r2SCAN predicts that Y$_{6}$PdSi$_{2}$ (P$\bar{6}$2m, hexagonal) has a net magnetic moment of 0.33 μB per atom.

r2SCAN+rVV10 predicts that YNiAl$_{2}$ (Cmcm, orthorhombic) has a net magnetic moment of 0.00 μB per atom.